DFT results

DFT (PBEsol) gives RhIrMn<sub>3</sub>Se<sub>8</sub> (#8) (under an applied pressure of 1 GPa) (remark: not the ground state) a maximum distance from Ir to its first-shell neighbors of 2.498 angstrom and a volumetric change of -4.762 %.
r2SCAN meta-GGA gives IrF4 (Fdd2) (at 2.5 GPa) a maximum distance from Ir to its first-shell neighbors of 2.004 angstrom and a volumetric change of -5.188 %.